First-principles data

Se [C2] by LDA => volume of the conventional unit cell 138.2 Å³, number of atoms in the cell 6
Ca2Pt3Zn [R-3m] by r2SCAN => volume of the conventional unit cell (hexagonal axes) 330.5 Å³, number of formula units Z 3
ScInTe3 [R3m] by r2SCAN => volume of the conventional unit cell (hexagonal axes, Z = 3) 511.4 Å³
cubic antiperovskite Ca3SnO by r2SCAN+rVV10 => volume of the conventional unit cell (5 atoms) 110.5 Å³